Simulation summary

1. WRu [Pmma, No. 51]: DFT-HSE06 unit cell volume 58.19 Å³, number of atoms in the cell 4
2. AgBiO$_{3}$ [C2/m, No. 12]: DFT (LDA) unit cell volume (20 atoms) 287.5 Å³